Calculated properties

When full-Heusler MnCo2Al (-1.2% isotropic strain within the (111) plane) is calculated with CHGNet 0.3.0 (machine-learned potential), the frequency of the lowest Γ-point optical mode (negative values denote imaginary frequencies) is 161.6 cm^-1.
When InAlO3 in R3c, #161 (-0.5% isotropic strain within the (0001) plane) is calculated with r2SCAN meta-GGA, the frequency of the lowest Γ-point optical mode (negative values denote imaginary frequencies) is 152.5 cm^-1, the average ε∞ is 3.826, the mean long-wavelength refractive index is 1.956 and the extraordinary minus ordinary refractive index is -0.057.
When ScV2Al4 in I4/mmm, #139 is calculated with HSE06 hybrid DFT, the frequency of the lowest Γ-point optical mode (negative values denote imaginary frequencies) is 163.9 cm^-1.
When CaSnCl4 in C2/m, #12 (in the CaSnBr4 lattice) is calculated with rVV10, the frequency of the lowest Γ-point optical mode (negative values denote imaginary frequencies) is 41.96 cm^-1.